Simulation summary

| Crystal | Symmetry | Functional | Lattice vibrational entropy at 50 K [J/(mol K)] | Lattice vibrational entropy at 100 K [J/(mol K)] | Lattice vibrational entropy at 200 K [J/(mol K)] | Lattice vibrational entropy at 298 K [J/(mol K)] | Lattice vibrational entropy at 600 K [J/(mol K)] | Lattice vibrational entropy at 1000 K [J/(mol K)] |
|---|---|---|---|---|---|---|---|---|
| MgO2 | Pa-3, #205 | r2SCAN meta-GGA | 0.6 | 5.1 | 23.1 | 41.7 | 84.6 | 120.6 |